| formula | symmetry | theory | valley splitting Δ_v of the valence band edge at the r²SCAN level [meV] |
|---|---|---|---|
| Bi2InSe4I | R3m | r2SCAN with spin-orbit coupling | 110 |
| antimony selenoiodide | P3m1 | r2SCAN with spin-orbit coupling | 0.000 |
| AuSiP | R3m | r2SCAN with spin-orbit coupling | 0.000 |